Calculated properties

a search for surface states (r2SCAN) gives CdMg2O3 in P-3m1, No. 164 a calculated energy depth to which empty surface states extend into the bandgap of 0.23 eV, a calculated intrusion of filled surface bands into the bulk gap of 0.00 eV and a calculated energy range of the band gap covered by surface states of 0.23 eV.

a search for surface states (r2SCAN+rVV10) gives SnBeAg2S4 in I-4, No. 82 (remark: a learned potential puts a cut that couldn't be used 0.17 J/m² lower) a calculated energy depth to which empty surface states extend into the bandgap of 0.00 eV.